{"compound": "GeIr2Se5", "space_group": "P2/m", "system": "holes", "method": "r²SCAN with spin–orbit coupling", "remark": "The undoped crystal's own electrons and holes change the coefficient by 10 μV/K or more up to 10¹⁸ per cm³ at 600 K and up to 10¹⁹ at 900 K, and the second set's often at heavier doping and lower temperature too. Those values, of which some even have their sign reversed, hang on the gap, and on giving electrons and holes the same relaxation time. r2SCAN usually makes a gap too narrow. HSE06 gives these bands a gap of 1.30 eV", "maximum S²σ/τ at 300 K [×10¹⁰ W/(m K² s)]": 15, "maximum S²σ/τ at 600 K [×10¹⁰ W/(m K² s)]": 21, "maximum S²σ/τ at 900 K [×10¹⁰ W/(m K² s)]": 27}
{"compound": "MgZnSe2", "space_group": "Pmc21", "system": "holes", "method": "HSE06 with spin–orbit coupling", "maximum S²σ/τ at 300 K [×10¹⁰ W/(m K² s)]": 7.0, "maximum S²σ/τ at 600 K [×10¹⁰ W/(m K² s)]": 19, "maximum S²σ/τ at 900 K [×10¹⁰ W/(m K² s)]": 34}
{"compound": "NaY(BH₄)₄", "space_group": "Cmcm, No. 63", "system": "electrons in the conduction band", "method": "r²SCAN with spin–orbit coupling", "maximum S²σ/τ at 300 K [×10¹⁰ W/(m K² s)]": 6.7, "maximum S²σ/τ at 600 K [×10¹⁰ W/(m K² s)]": 16, "maximum S²σ/τ at 900 K [×10¹⁰ W/(m K² s)]": 23}
{"compound": "BaCa₂(AsO₄)₂", "space_group": "R-3, No. 148", "system": "electrons in the conduction band", "method": "HSE06 with spin–orbit coupling", "maximum S²σ/τ at 300 K [×10¹⁰ W/(m K² s)]": 2.7, "maximum S²σ/τ at 600 K [×10¹⁰ W/(m K² s)]": 7.5, "maximum S²σ/τ at 900 K [×10¹⁰ W/(m K² s)]": 13}
{"compound": "K₂S₃", "space_group": "Cmc2₁, No. 36", "system": "electrons in the conduction band", "method": "HSE06 with spin–orbit coupling", "maximum S²σ/τ at 300 K [×10¹⁰ W/(m K² s)]": 6.9, "maximum S²σ/τ at 600 K [×10¹⁰ W/(m K² s)]": 19, "maximum S²σ/τ at 900 K [×10¹⁰ W/(m K² s)]": 31}
{"compound": "CaMoN₃", "space_group": "C2/m, No. 12", "system": "hole carriers", "method": "HSE06 with spin–orbit coupling", "maximum S²σ/τ at 300 K [×10¹⁰ W/(m K² s)]": 36, "maximum S²σ/τ at 600 K [×10¹⁰ W/(m K² s)]": 46, "maximum S²σ/τ at 900 K [×10¹⁰ W/(m K² s)]": 48}
{"compound": "BaCu₂O₂", "space_group": "I4₁/amd, No. 141", "system": "electrons in the conduction band", "method": "r²SCAN with spin–orbit coupling", "maximum S²σ/τ at 300 K [×10¹⁰ W/(m K² s)]": 2.9, "maximum S²σ/τ at 600 K [×10¹⁰ W/(m K² s)]": 8.0, "maximum S²σ/τ at 900 K [×10¹⁰ W/(m K² s)]": 14}
{"compound": "CaCuBi", "space_group": "P6₃/mmc, No. 194", "system": "hole carriers", "method": "r²SCAN with spin–orbit coupling", "remark": "The undoped crystal's own electrons and holes change the coefficient by 10 μV/K or more up to 10²⁰ per cm³ at 300 K, up to 10²⁰ at 600 K and up to 10²⁰ at 900 K, and the second set's often at heavier doping and lower temperature too. Those values, of which some even have their sign reversed, hang on the overlap, and on giving electrons and holes the same relaxation time. r2SCAN can close a real gap", "maximum S²σ/τ at 300 K [×10¹⁰ W/(m K² s)]": 1.2, "maximum S²σ/τ at 600 K [×10¹⁰ W/(m K² s)]": 4.2, "maximum S²σ/τ at 900 K [×10¹⁰ W/(m K² s)]": 8.8}
{"compound": "Ca₄LuO(BO₃)₃", "space_group": "Cm, No. 8", "system": "electrons in the conduction band", "method": "r²SCAN with spin–orbit coupling", "maximum S²σ/τ at 300 K [×10¹⁰ W/(m K² s)]": 3.3, "maximum S²σ/τ at 600 K [×10¹⁰ W/(m K² s)]": 8.9, "maximum S²σ/τ at 900 K [×10¹⁰ W/(m K² s)]": 15}
{"compound": "Ag₂GeTe₃", "space_group": "Cmc2₁, No. 36", "system": "hole carriers", "method": "HSE06 with spin–orbit coupling", "peak relaxation-time-normalized power factor at 300 K with S at least 100 μV K⁻¹ in absolute value [×10¹⁰ W/(m K² s)]": 3.3}
{"compound": "BaH₂TeO₂F₄", "space_group": "Pmn2₁, No. 31", "system": "hole carriers", "method": "r²SCAN with spin–orbit coupling", "remark": "The holes are so heavy that they may hop rather than move in bands, which the calculation assumes", "maximum S²σ/τ at 300 K [×10¹⁰ W/(m K² s)]": 7.2, "maximum S²σ/τ at 600 K [×10¹⁰ W/(m K² s)]": 7.3, "maximum S²σ/τ at 900 K [×10¹⁰ W/(m K² s)]": 6.3}
{"compound": "Ca₂GeS₃", "space_group": "Immm, No. 71", "system": "hole carriers", "method": "HSE06 with spin–orbit coupling", "maximum S²σ/τ at 300 K [×10¹⁰ W/(m K² s)]": 38, "maximum S²σ/τ at 600 K [×10¹⁰ W/(m K² s)]": 75, "maximum S²σ/τ at 900 K [×10¹⁰ W/(m K² s)]": 94}
{"compound": "Zn₃GaB₆PO₁₂", "space_group": "R3m, No. 160", "system": "electrons in the conduction band", "method": "r²SCAN with spin–orbit coupling", "peak relaxation-time-normalized power factor at 600 K with S at least 100 μV K⁻¹ in absolute value [×10¹⁰ W/(m K² s)]": 8.3}
{"compound": "rock salt CdSe", "system": "electrons in the conduction band", "method": "HSE06 with spin–orbit coupling", "maximum S²σ/τ at 300 K [×10¹⁰ W/(m K² s)]": 5.8, "maximum S²σ/τ at 600 K [×10¹⁰ W/(m K² s)]": 16, "maximum S²σ/τ at 900 K [×10¹⁰ W/(m K² s)]": 27}
{"compound": "YRhTeO₆", "space_group": "P-31c, No. 163", "system": "electrons in the conduction band", "method": "r²SCAN with spin–orbit coupling", "remark": "The electrons are so heavy that they may hop rather than move in bands, which the calculation assumes", "maximum S²σ/τ at 300 K [×10¹⁰ W/(m K² s)]": 18, "maximum S²σ/τ at 600 K [×10¹⁰ W/(m K² s)]": 22, "maximum S²σ/τ at 900 K [×10¹⁰ W/(m K² s)]": 22}
{"compound": "Y₂P₄O₁₃", "space_group": "C222₁, No. 20", "system": "hole carriers", "method": "HSE06 with spin–orbit coupling", "maximum S²σ/τ at 300 K [×10¹⁰ W/(m K² s)]": 8.0, "maximum S²σ/τ at 600 K [×10¹⁰ W/(m K² s)]": 9.8, "maximum S²σ/τ at 900 K [×10¹⁰ W/(m K² s)]": 9.3}